{"compound": "C10H16Ag2I4N4", "space_group": "P-1, triclinic", "method": "r2SCAN+rVV10", "elastic constant C45 [GPa]": -1.5, "elastic constant C46 [GPa]": -0.9, "elastic constant C56 [GPa]": -0.5}
{"compound": "La4Al2O9", "space_group": "P21/c", "method": "DFT-r2SCAN", "elastic constant C11 [GPa]": 206, "elastic constant C12 [GPa]": 92.1, "elastic constant C13 [GPa]": 78.0, "elastic constant C22 [GPa]": 203, "elastic constant C23 [GPa]": 82.7, "elastic constant C33 [GPa]": 161}
{"compound": "C18H16O4S2", "space_group": "P-1", "method": "r2SCAN+rVV10", "elastic constant C24 [GPa]": -0.5, "elastic constant C25 [GPa]": 0.7, "elastic constant C26 [GPa]": 0.4, "elastic constant C34 [GPa]": -1.5, "elastic constant C35 [GPa]": 6.7, "elastic constant C36 [GPa]": -0.6}
{"compound": "C2H7N4O5PZn", "space_group": "P21/c, monoclinic", "method": "r2SCAN+rVV10", "elastic constant C44 [GPa]": 17.5, "elastic constant C55 [GPa]": 15.1, "elastic constant C66 [GPa]": 23.3, "elastic constant C15 [GPa]": -9.0, "elastic constant C25 [GPa]": 3.7, "elastic constant C35 [GPa]": -5.7}
{"compound": "CrTaO4", "space_group": "C2/m", "method": "r2SCAN+U", "elastic constant C46 [GPa]": -4.0}
{"compound": "AgAlSiSe4", "space_group": "I-4", "method": "r2SCAN+rVV10 and r2SCAN", "elastic constant C16 [GPa]": 0.6}
{"compound": "CrB-type YbSi", "method": "DFT-r2SCAN", "elastic constant C11 [GPa]": 116, "elastic constant C12 [GPa]": 36.1, "elastic constant C13 [GPa]": 37.1, "elastic constant C22 [GPa]": 142, "elastic constant C23 [GPa]": 31.0, "elastic constant C33 [GPa]": 148}
{"compound": "C10H18N2O8Zn", "space_group": "P21/c, monoclinic", "method": "r2SCAN+rVV10", "elastic constant C46 [GPa]": 0.3}
{"compound": "AgTeO3", "space_group": "P21/m, monoclinic", "method": "DFT-r2SCAN", "elastic constant C11 [GPa]": 109, "elastic constant C12 [GPa]": 56.1, "elastic constant C13 [GPa]": 47.6, "elastic constant C22 [GPa]": 210, "elastic constant C23 [GPa]": 49.9, "elastic constant C33 [GPa]": 140}
{"compound": "NaBaScSi2O7", "space_group": "P21/m, monoclinic", "method": "DFT-r2SCAN", "elastic constant C46 [GPa]": 16.0}
{"compound": "C13H11N3O", "space_group": "P-1, triclinic", "method": "r2SCAN+rVV10", "elastic constant C45 [GPa]": -5.0, "elastic constant C46 [GPa]": 4.2, "elastic constant C56 [GPa]": -2.2}
{"compound": "perovskite calcium ruthenium trioxide", "method": "DFT-r2SCAN", "elastic constant C44 [GPa]": 64.9, "elastic constant C55 [GPa]": 110, "elastic constant C66 [GPa]": 87.3}